Calculated properties

Ge14Se36S50 glass (at.%); r2SCAN+rVV10 (remark: a learned potential made the glass; this method failed its lab check; its conductivities tend to be low); vibrational thermal conductivity at 600 K in the Allen–Feldman model 0.136 W m-1 K-1
amorphous Hf58La21Ti21 oxide; r2SCAN+rVV10 (remark: a learned potential made the glass; this method failed its lab check; its conductivities tend to be low); vibrational thermal conductivity at 600 K in the Allen–Feldman model 0.947 W m-1 K-1
Si64N36 glass (2.362 g/cc); r2SCAN+rVV10 (remark: a learned potential made the glass; this method failed its lab check; its conductivities tend to be low); vibrational thermal conductivity at 600 K in the Allen–Feldman model 0.953 W m-1 K-1
amorphous Si37Sr37Al26 oxide; r2SCAN+rVV10 (remark: a learned potential made the glass; this method failed its lab check; its conductivities tend to be low); vibrational thermal conductivity at 600 K in the Allen–Feldman model 0.764 W m-1 K-1
amorphous Si67C33 at 2.352 g/cm³; r2SCAN+rVV10 (remark: a learned potential made the glass; this method failed its lab check; its conductivities tend to be low); vibrational thermal conductivity at 600 K in the Allen–Feldman model 0.858 W m-1 K-1
H20N12Si68 glass (2.412 g/cc); r2SCAN+rVV10 (remark: a learned potential made the glass; this method failed its lab check; its conductivities tend to be low); vibrational thermal conductivity at 100 K in the Allen–Feldman model 0.389 W m-1 K-1; vibrational thermal conductivity at 150 K in the Allen–Feldman model 0.518 W m-1 K-1; vibrational thermal conductivity at 200 K in the Allen–Feldman model 0.596 W m-1 K-1; vibrational thermal conductivity at 250 K in the Allen–Feldman model 0.644 W m-1 K-1; vibrational thermal conductivity at 400 K in the Allen–Feldman model 0.711 W m-1 K-1; vibrational thermal conductivity at 500 K in the Allen–Feldman model 0.730 W m-1 K-1
Si73N27 glass (2.443 g/cc); r2SCAN+rVV10 (remark: a learned potential made the glass; this method failed its lab check; its conductivities tend to be low); vibrational thermal conductivity at 600 K in the Allen–Feldman model 0.899 W m-1 K-1
amorphous Ti56Ta44 oxide; r2SCAN+rVV10 (remark: a learned potential made the glass; this method failed its lab check; its conductivities tend to be low); vibrational thermal conductivity at 600 K in the Allen–Feldman model 1.04 W m-1 K-1
Hf0.7Y0.3O0.92N0.62 glass; r2SCAN+rVV10 (remark: a learned potential made the glass; this method failed its lab check; its conductivities tend to be low); vibrational thermal conductivity at 100 K in the Allen–Feldman model 0.414 W m-1 K-1; vibrational thermal conductivity at 150 K in the Allen–Feldman model 0.553 W m-1 K-1; vibrational thermal conductivity at 200 K in the Allen–Feldman model 0.655 W m-1 K-1; vibrational thermal conductivity at 250 K in the Allen–Feldman model 0.729 W m-1 K-1; vibrational thermal conductivity at 400 K in the Allen–Feldman model 0.847 W m-1 K-1; vibrational thermal conductivity at 500 K in the Allen–Feldman model 0.883 W m-1 K-1
Sb55Te35Se10 glass (at.%); r2SCAN+rVV10 (remark: a learned potential made the glass; this method failed its lab check; its conductivities tend to be low); vibrational thermal conductivity at 100 K in the Allen–Feldman model 0.152 W m-1 K-1; vibrational thermal conductivity at 150 K in the Allen–Feldman model 0.159 W m-1 K-1; vibrational thermal conductivity at 200 K in the Allen–Feldman model 0.161 W m-1 K-1; vibrational thermal conductivity at 250 K in the Allen–Feldman model 0.162 W m-1 K-1; vibrational thermal conductivity at 400 K in the Allen–Feldman model 0.164 W m-1 K-1; vibrational thermal conductivity at 500 K in the Allen–Feldman model 0.164 W m-1 K-1
Y2O3–Ta2O5–TiO2–Sc2O3 glass (36.9 mol% Y2O3, 19.7 mol% Ta2O5, 36.1 mol% TiO2, 7.4 mol% Sc2O3); r2SCAN+rVV10 (remark: a learned potential made the glass; this method failed its lab check; its conductivities tend to be low); vibrational thermal conductivity at 600 K in the Allen–Feldman model 1.03 W m-1 K-1
In2O3–Ga2O3–ZnO glass (62.8 mol% In2O3, 14.2 mol% Ga2O3, 23 mol% ZnO); r2SCAN+rVV10 (remark: a learned potential made the glass; this method failed its lab check; its conductivities tend to be low); vibrational thermal conductivity at 100 K in the Allen–Feldman model 0.461 W m-1 K-1; vibrational thermal conductivity at 150 K in the Allen–Feldman model 0.605 W m-1 K-1; vibrational thermal conductivity at 200 K in the Allen–Feldman model 0.704 W m-1 K-1; vibrational thermal conductivity at 250 K in the Allen–Feldman model 0.770 W m-1 K-1; vibrational thermal conductivity at 400 K in the Allen–Feldman model 0.869 W m-1 K-1; vibrational thermal conductivity at 500 K in the Allen–Feldman model 0.898 W m-1 K-1
amorphous C at 2.484 g/cm³; r2SCAN+rVV10 (remark: a learned potential made the glass; this method failed its lab check; its conductivities tend to be low); vibrational thermal conductivity at 100 K in the Allen–Feldman model 0.459 W m-1 K-1; vibrational thermal conductivity at 150 K in the Allen–Feldman model 0.870 W m-1 K-1; vibrational thermal conductivity at 200 K in the Allen–Feldman model 1.29 W m-1 K-1; vibrational thermal conductivity at 250 K in the Allen–Feldman model 1.69 W m-1 K-1; vibrational thermal conductivity at 400 K in the Allen–Feldman model 2.55 W m-1 K-1; vibrational thermal conductivity at 500 K in the Allen–Feldman model 2.91 W m-1 K-1
Hf0.52Sc0.24Si0.17Al0.07O0.74N0.74 glass; r2SCAN+rVV10 (remark: a learned potential made the glass; this method failed its lab check; its conductivities tend to be low); vibrational thermal conductivity at 100 K in the Allen–Feldman model 0.361 W m-1 K-1; vibrational thermal conductivity at 150 K in the Allen–Feldman model 0.511 W m-1 K-1; vibrational thermal conductivity at 200 K in the Allen–Feldman model 0.627 W m-1 K-1; vibrational thermal conductivity at 250 K in the Allen–Feldman model 0.714 W m-1 K-1; vibrational thermal conductivity at 400 K in the Allen–Feldman model 0.859 W m-1 K-1; vibrational thermal conductivity at 500 K in the Allen–Feldman model 0.905 W m-1 K-1
amorphous Si65N30O5 at 2.504 g/cm³; r2SCAN+rVV10 (remark: a learned potential made the glass; this method failed its lab check; its conductivities tend to be low); vibrational thermal conductivity at 600 K in the Allen–Feldman model 0.959 W m-1 K-1
amorphous P5Se68S27; r2SCAN+rVV10 (remark: a learned potential made the glass; this method failed its lab check; its conductivities tend to be low); vibrational thermal conductivity at 600 K in the Allen–Feldman model 0.121 W m-1 K-1
amorphous Ti69Bi31 oxide; r2SCAN+rVV10 (remark: a learned potential made the glass; this method failed its lab check; its conductivities tend to be low); vibrational thermal conductivity at 100 K in the Allen–Feldman model 0.399 W m-1 K-1; vibrational thermal conductivity at 150 K in the Allen–Feldman model 0.584 W m-1 K-1; vibrational thermal conductivity at 200 K in the Allen–Feldman model 0.721 W m-1 K-1; vibrational thermal conductivity at 250 K in the Allen–Feldman model 0.818 W m-1 K-1; vibrational thermal conductivity at 400 K in the Allen–Feldman model 0.975 W m-1 K-1; vibrational thermal conductivity at 500 K in the Allen–Feldman model 1.02 W m-1 K-1
As5P10Te50S35 glass (at.%); r2SCAN+rVV10 (remark: a learned potential made the glass; this method failed its lab check; its conductivities tend to be low); vibrational thermal conductivity at 100 K in the Allen–Feldman model 0.125 W m-1 K-1; vibrational thermal conductivity at 150 K in the Allen–Feldman model 0.131 W m-1 K-1; vibrational thermal conductivity at 200 K in the Allen–Feldman model 0.133 W m-1 K-1; vibrational thermal conductivity at 250 K in the Allen–Feldman model 0.134 W m-1 K-1; vibrational thermal conductivity at 400 K in the Allen–Feldman model 0.136 W m-1 K-1; vibrational thermal conductivity at 500 K in the Allen–Feldman model 0.136 W m-1 K-1
B47N29Si24 glass (2.443 g/cc); r2SCAN+rVV10 (remark: a learned potential made the glass; this method failed its lab check; its conductivities tend to be low); vibrational thermal conductivity at 100 K in the Allen–Feldman model 0.413 W m-1 K-1; vibrational thermal conductivity at 150 K in the Allen–Feldman model 0.642 W m-1 K-1; vibrational thermal conductivity at 200 K in the Allen–Feldman model 0.818 W m-1 K-1; vibrational thermal conductivity at 250 K in the Allen–Feldman model 0.950 W m-1 K-1; vibrational thermal conductivity at 400 K in the Allen–Feldman model 1.18 W m-1 K-1; vibrational thermal conductivity at 500 K in the Allen–Feldman model 1.26 W m-1 K-1
As26Se43S31 glass (at.%); r2SCAN+rVV10 (remark: a learned potential made the glass; this method failed its lab check; its conductivities tend to be low); vibrational thermal conductivity at 100 K in the Allen–Feldman model 0.126 W m-1 K-1; vibrational thermal conductivity at 150 K in the Allen–Feldman model 0.133 W m-1 K-1; vibrational thermal conductivity at 200 K in the Allen–Feldman model 0.136 W m-1 K-1; vibrational thermal conductivity at 250 K in the Allen–Feldman model 0.138 W m-1 K-1; vibrational thermal conductivity at 400 K in the Allen–Feldman model 0.140 W m-1 K-1; vibrational thermal conductivity at 500 K in the Allen–Feldman model 0.140 W m-1 K-1
amorphous Zr37Al34Ta29 oxide; r2SCAN+rVV10 (remark: a learned potential made the glass; this method failed its lab check; its conductivities tend to be low); vibrational thermal conductivity at 100 K in the Allen–Feldman model 0.401 W m-1 K-1; vibrational thermal conductivity at 150 K in the Allen–Feldman model 0.579 W m-1 K-1; vibrational thermal conductivity at 200 K in the Allen–Feldman model 0.715 W m-1 K-1; vibrational thermal conductivity at 250 K in the Allen–Feldman model 0.815 W m-1 K-1; vibrational thermal conductivity at 400 K in the Allen–Feldman model 0.983 W m-1 K-1; vibrational thermal conductivity at 500 K in the Allen–Feldman model 1.04 W m-1 K-1
amorphous Hf57La23Sr11Si9 oxide; r2SCAN+rVV10 (remark: a learned potential made the glass; this method failed its lab check; its conductivities tend to be low); vibrational thermal conductivity at 100 K in the Allen–Feldman model 0.383 W m-1 K-1; vibrational thermal conductivity at 150 K in the Allen–Feldman model 0.508 W m-1 K-1; vibrational thermal conductivity at 200 K in the Allen–Feldman model 0.599 W m-1 K-1; vibrational thermal conductivity at 250 K in the Allen–Feldman model 0.664 W m-1 K-1; vibrational thermal conductivity at 400 K in the Allen–Feldman model 0.765 W m-1 K-1; vibrational thermal conductivity at 500 K in the Allen–Feldman model 0.796 W m-1 K-1
Ge24Te44Se32 glass (at.%); r2SCAN+rVV10 (remark: a learned potential made the glass; this method failed its lab check; its conductivities tend to be low); vibrational thermal conductivity at 600 K in the Allen–Feldman model 0.129 W m-1 K-1
Al0.85Sc0.15O1.23N0.18 glass; r2SCAN+rVV10 (remark: a learned potential made the glass; this method failed its lab check; its conductivities tend to be low); vibrational thermal conductivity at 100 K in the Allen–Feldman model 0.553 W m-1 K-1; vibrational thermal conductivity at 150 K in the Allen–Feldman model 0.872 W m-1 K-1; vibrational thermal conductivity at 200 K in the Allen–Feldman model 1.12 W m-1 K-1; vibrational thermal conductivity at 250 K in the Allen–Feldman model 1.29 W m-1 K-1; vibrational thermal conductivity at 400 K in the Allen–Feldman model 1.59 W m-1 K-1; vibrational thermal conductivity at 500 K in the Allen–Feldman model 1.69 W m-1 K-1
B5C80H15 glass (1.950 g/cc); r2SCAN+rVV10 (remark: a learned potential made the glass; this method failed its lab check; its conductivities tend to be low); vibrational thermal conductivity at 600 K in the Allen–Feldman model 2.07 W m-1 K-1
amorphous Al50Hf29Sc21 oxide; r2SCAN+rVV10 (remark: a learned potential made the glass; this method failed its lab check; its conductivities tend to be low); vibrational thermal conductivity at 100 K in the Allen–Feldman model 0.421 W m-1 K-1; vibrational thermal conductivity at 150 K in the Allen–Feldman model 0.640 W m-1 K-1; vibrational thermal conductivity at 200 K in the Allen–Feldman model 0.811 W m-1 K-1; vibrational thermal conductivity at 250 K in the Allen–Feldman model 0.938 W m-1 K-1; vibrational thermal conductivity at 400 K in the Allen–Feldman model 1.15 W m-1 K-1; vibrational thermal conductivity at 500 K in the Allen–Feldman model 1.21 W m-1 K-1
As7Te28Se65 glass (at.%); r2SCAN+rVV10 (remark: a learned potential made the glass; this method failed its lab check; its conductivities tend to be low); vibrational thermal conductivity at 600 K in the Allen–Feldman model 0.143 W m-1 K-1
HfO2–MgO glass (50 mol% HfO2, 50 mol% MgO); r2SCAN+rVV10 (remark: a learned potential made the glass; this method failed its lab check; its conductivities tend to be low); vibrational thermal conductivity at 600 K in the Allen–Feldman model 1.05 W m-1 K-1
As13Se58S29 glass (at.%); r2SCAN+rVV10 (remark: a learned potential made the glass; this method failed its lab check; its conductivities tend to be low); vibrational thermal conductivity at 600 K in the Allen–Feldman model 0.132 W m-1 K-1
SiO2–La2O3–HfO2 glass (58.8 mol% SiO2, 17.6 mol% La2O3, 23.5 mol% HfO2); r2SCAN+rVV10 (remark: a learned potential made the glass; this method failed its lab check; its conductivities tend to be low); vibrational thermal conductivity at 100 K in the Allen–Feldman model 0.333 W m-1 K-1; vibrational thermal conductivity at 150 K in the Allen–Feldman model 0.438 W m-1 K-1; vibrational thermal conductivity at 200 K in the Allen–Feldman model 0.513 W m-1 K-1; vibrational thermal conductivity at 250 K in the Allen–Feldman model 0.566 W m-1 K-1; vibrational thermal conductivity at 400 K in the Allen–Feldman model 0.660 W m-1 K-1; vibrational thermal conductivity at 500 K in the Allen–Feldman model 0.692 W m-1 K-1
amorphous Si66Al34 oxynitride with 11% N; r2SCAN+rVV10 (remark: a learned potential made the glass; this method failed its lab check; its conductivities tend to be low); vibrational thermal conductivity at 100 K in the Allen–Feldman model 0.449 W m-1 K-1; vibrational thermal conductivity at 150 K in the Allen–Feldman model 0.651 W m-1 K-1; vibrational thermal conductivity at 200 K in the Allen–Feldman model 0.797 W m-1 K-1; vibrational thermal conductivity at 250 K in the Allen–Feldman model 0.904 W m-1 K-1; vibrational thermal conductivity at 400 K in the Allen–Feldman model 1.09 W m-1 K-1; vibrational thermal conductivity at 500 K in the Allen–Feldman model 1.16 W m-1 K-1
Si14Sb15Se71 glass (at.%); r2SCAN+rVV10 (remark: a learned potential made the glass; this method failed its lab check; its conductivities tend to be low); vibrational thermal conductivity at 600 K in the Allen–Feldman model 0.132 W m-1 K-1